Computed values

| formula | case | method | κ_L,c (300 K, BTE, HSE06) [W/m-K] | experimental value |
|---|---|---|---|---|
| chalcopyrite silver gallium telluride | temperature: 300 | HSE06 | 2.07 | thermal conductivity = 1 W/(m K) (chalcopyrite, 300 K) |